HSE06+D3(BJ) gives InSbS3 [Cmc21] a volume of the conventional unit cell of 450.8 Å³ and a number of atoms in the cell of 20.

r²SCAN gives Ta3Fe [P21/m] a volume of the conventional unit cell of 131.3 Å³ and a number of atoms in the cell of 8.